Simulation summary

When TmMnGe (space group Pnma) is calculated with r2SCAN, the L* is 73, the a* coordinate in CIELAB color space is 1, the CIE b* is 3 and the colour coordinate C* (CIELAB) is 3. We ran r2SCAN on La$_2$AgGaS$_5$ (space group Cmc2$_1$) and found that its k²_max (thickness-shear mode) is 2.0 %, its largest thin-film piezoelectric coefficient e$_{31}$,f is 0.46 C/m2 and its maximum energy harvesting figure of merit is 1.3 GPa. We ran HSE06 on BaYbFe4O7 (space group P21) and found that its calculated E$_g$ (direct) is 2.24 eV. We ran r2SCAN+rVV10 on C$_4$H$_{10}$ClF$_2$N (space group P2$_1$/c) and found that its avg. Bader vol. (C) is 7.7 Å³, its avg. Bader vol. (H) is 5.0 Å³, its avg. Bader vol. (N) is 10.4 Å³, its avg. Bader vol. (Cl) is 35.2 Å³ and its avg. Bader vol. (F) is 14.4 Å³. We ran r2SCAN on ThRu$_2$GeSi (space group I4mm) and found that its electric field gradient (EFG) V$_{zz}$ at thorium nuclei is -34.3 ×10²¹ V/m², its asymmetry parameter η of the Th EFG tensor is 0.00, its absolute value of the nuclear quadrupole coupling constant of thorium is 2578 MHz, its position of the highest-frequency peak in the thorium NQR spectrum is 774 MHz, its electric field gradient (EFG) V$_{zz}$ at ruthenium nuclei is -1.78 ×10²¹ V/m² and its asymmetry parameter η of the Ru EFG tensor is 0.75. We ran r2SCAN on Nb2CoB2 (space group Cmmm) and found that its partial DOS of Nb 4d states at E$_F$ per eV and Nb atom is 0.52, its partial DOS of Co 3d states at E$_F$ per eV and Co atom is 0.32 and its partial DOS of B 2p states at E$_F$ per eV and B atom is 0.057. When LaY(AsO$_4$)$_2$ (space group I$\bar{4}$) is calculated with r2SCAN, the n-type DOS effective mass is 0.63 m0, the effective density of states in the conduction band at 300 K is 1.2e+19 cm^-3, the energy offset of the second conduction band from the first is 0.96 eV, the effective mass of holes is 4.2 m0, the density-of-states mass m$_d$* for holes is 6.9 m0 and the N$_v$ at 300 K is 4.6e+20 cm^-3. We ran r2SCAN with HSE06 band edges on the point defect Li$_{\mathrm{Zn}}$ in MgZn$_3$Se$_4$ (space group P$\bar{4}$3m) (remark: further charges may be stable) and found that its (0/-) acceptor level above the valence band is 0.40 eV and its (0/-) acceptor level below the conduction band is 2.24 eV. When iron chromium sulfide (space group C2/m) (-1.6% biaxial strain parallel to (001)) is calculated with PBEsol+DMFT, the maximum PM-phase persistent d-shell moment is 0.595 μ_B, the largest instantaneous d-shell magnetic moment is 2.050 μ_B and the mass enhancement factor is 1.639. We ran r2SCAN+U on NiMnTaO$_6$ (space group P4$_2$nm) and found that its net magnetization is 0.44 μB per atom. When La2TeF4 (space group R-3m) is calculated with r2SCAN, the E$_{hull}$ is 0.0 meV atom⁻¹, the E$_{coh}$ is 5.85 eV atom⁻¹, the theoretical density is 6.31 g/cc and the heat of formation with spin-orbit effects included is -3.903 eV atom⁻¹. We ran r2SCAN on VP (space group P-6m2) and found that its ρ$_{0λ}$ along c is 23.94 10⁻¹⁶ Ω m².